Computed values

According to MACE-MPA-0 (machine-learned potential), Pd5Mo [Cmmm, orthorhombic] has a unit-cell volume (Z = 2) of 183.9 Å³.
According to r2SCAN+rVV10, Zr2MnNa2Se6 [C2/m, monoclinic] has a unit-cell volume of 534.8 Å³ and a number of formula units Z of 2.
According to r2SCAN+rVV10, C14H14N4O7 [P21] has a unit-cell volume (78 atoms) of 737.9 Å³.
According to r2SCAN, CaN2 (calcium diazenide) [I4/mmm, tetragonal] has a unit-cell volume (Z = 2) of 77.40 Å³ and a volume per atom of 12.90 Å³.
According to HSE06+D3, Zn4MgO5 [P3m1, trigonal] has a unit-cell volume of 232.6 Å³ and a number of formula units Z of 2.
According to MACE-MPA-0 (machine-learned potential), Mg2Pb2Li2O5 [P-3m1, trigonal] has a unit-cell volume of 135.2 Å³ and a number of atoms in the cell of 11.
At the r2SCAN level, SiSn [P3m1, trigonal] shows a unit-cell volume of 325.6 Å³, a number of formula units Z of 6 and a volume per atom of 27.13 Å³.
At the PBEsol level, L21 SnCo2Ti shows a unit-cell volume (Z = 4) of 216.4 Å³.
At the r2SCAN level, IrK2Cs2O6 [C2/m, monoclinic] shows a unit-cell volume (22 atoms) of 449.2 Å³ and a volume per atom of 20.42 Å³.
According to PBE, HfZr2Pb3O9 [Amm2, orthorhombic] has a unit-cell volume (30 atoms) of 445.6 Å³ and a volume per atom of 14.85 Å³.
According to HSE06, GaSiCN [P3m1, trigonal] has a unit-cell volume of 42.83 Å³ and a number of formula units Z of 1.
At the HSEsol level, AgCs2Sb [Cmcm, orthorhombic] shows a unit-cell volume of 677.9 Å³ and a number of formula units Z of 4.
At the HSE12+SOC level, SnNiAu2 [R3m, rhombohedral] shows a unit-cell volume (hexagonal axes) of 216.4 Å³ and a number of atoms in the cell of 12.
According to PET-MAD-S 1.6 (machine-learned potential), TiNbCN [P4/mmm] has a unit-cell volume of 42.01 Å³ and a number of atoms in the cell of 4.
At the HSE06 level, AcBr2I [Cmcm, orthorhombic] shows a unit-cell volume of 563.5 Å³ and a number of atoms in the cell of 16.
At the r2SCAN level, ordered Mg0.5Zn0.5O [P4/mmm, tetragonal] shows a unit-cell volume (4 atoms) of 38.08 Å³.